Computed values

DFT (r2SCAN) gives Sr3InTi2O9 (P-3m1, trigonal) an average atomic basin volume of strontium from Bader analysis of 16.4 Å^3, an average atomic basin volume of indium from Bader analysis of 10.5 Å^3, an average atomic basin volume of titanium from Bader analysis of 6.6 Å^3 and an average atomic basin volume of oxygen from Bader analysis of 13.3 Å^3.
r2SCAN+rVV10 gives Cs4RbNaAs2 (P-6m2, hexagonal) an average atomic basin volume of cesium from Bader analysis of 42.3 Å^3, an average atomic basin volume of rubidium from Bader analysis of 30.9 Å^3, an average atomic basin volume of sodium from Bader analysis of 15.8 Å^3 and an average atomic basin volume of arsenic from Bader analysis of 58.5 Å^3.
DFT (r2SCAN) gives K3VO4·7H2O (P21) an average atomic basin volume of potassium from Bader analysis of 20.2 Å^3, an average atomic basin volume of vanadium from Bader analysis of 7.7 Å^3, an average atomic basin volume of oxygen from Bader analysis of 18.8 Å^3 and an average atomic basin volume of hydrogen from Bader analysis of 1.8 Å^3.
DFT (r2SCAN) gives V3Rh2Ir3 (Immm, orthorhombic) an average atomic basin volume of vanadium from Bader analysis of 9.0 Å^3, an average atomic basin volume of rhodium from Bader analysis of 14.5 Å^3 and an average atomic basin volume of iridium from Bader analysis of 17.8 Å^3.
DFT (r2SCAN) gives SrCaZnAl (F-43m, cubic) an average atomic basin volume of strontium from Bader analysis of 20.8 Å^3, an average atomic basin volume of calcium from Bader analysis of 16.2 Å^3, an average atomic basin volume of zinc from Bader analysis of 33.2 Å^3 and an average atomic basin volume of aluminum from Bader analysis of 41.1 Å^3.
DFT (r2SCAN) gives CoFeSe4 (P2_1/c, monoclinic) an average atomic basin volume of cobalt from Bader analysis of 11.0 Å^3, an average atomic basin volume of iron from Bader analysis of 10.5 Å^3 and an average atomic basin volume of selenium from Bader analysis of 19.4 Å^3.
DFT (r2SCAN) gives WRh3 (P63/mmc) an average atomic basin volume of tungsten from Bader analysis of 13.1 Å^3 and an average atomic basin volume of rhodium from Bader analysis of 14.4 Å^3.
DFT (r2SCAN) predicts that K3(S2O7)(HSO4) (P21/c) has an average atomic basin volume of potassium from Bader analysis of 19.8 Å^3, an average atomic basin volume of hydrogen from Bader analysis of 1.3 Å^3, an average atomic basin volume of sulfur from Bader analysis of 3.8 Å^3 and an average atomic basin volume of oxygen from Bader analysis of 17.0 Å^3.
DFT (r2SCAN) predicts that CdS2O7 (P2_1/c, monoclinic) has an average atomic basin volume of cadmium from Bader analysis of 14.3 Å^3, an average atomic basin volume of sulfur from Bader analysis of 3.7 Å^3 and an average atomic basin volume of oxygen from Bader analysis of 16.3 Å^3.
DFT (r2SCAN) gives La5YAl6 (Immm, orthorhombic) an average atomic basin volume of lanthanum from Bader analysis of 25.3 Å^3, an average atomic basin volume of yttrium from Bader analysis of 18.1 Å^3 and an average atomic basin volume of aluminum from Bader analysis of 29.7 Å^3.
DFT (r2SCAN) predicts that Li3Dy2TmSe6 (C2/m, monoclinic) has an average atomic basin volume of lithium from Bader analysis of 4.1 Å^3, an average atomic basin volume of dysprosium from Bader analysis of 16.1 Å^3, an average atomic basin volume of thulium from Bader analysis of 14.9 Å^3 and an average atomic basin volume of selenium from Bader analysis of 35.8 Å^3.
r2SCAN+U gives NiCO4 (P2_1, monoclinic) an average atomic basin volume of nickel from Bader analysis of 9.4 Å^3, an average atomic basin volume of carbon from Bader analysis of 2.8 Å^3 and an average atomic basin volume of oxygen from Bader analysis of 12.7 Å^3.